Compound, Symmetry, Case, Functional, Number of singly occupied orbitals in the +1 charge state, Number of singly occupied orbitals in the 0 charge state, Number of singly occupied orbitals in the -1 charge state
calcium bismuth oxide (CaBi2O4), C2/c, "La incorporated on the Ca sublattice (LaCa), site 8f at 0.05 0.1 0.42", r2SCAN with HSE06 band edges, 0.00, 1, 0.00